Calculated properties

Within r2SCAN, GaRe4Ti5 (P4/mmm) is found to have a plasma frequency of 4.77 eV, a rms Fermi velocity of 4.65 ×10⁵ m/s, a resistivity times mean free path of 11.1 ×10⁻¹⁶ Ω m², a lowest plasma frequency of 2.68 eV, a highest plasma frequency of 5.52 eV and a resistivity times mean free path along best axis of 8.28 ×10⁻¹⁶ Ω m².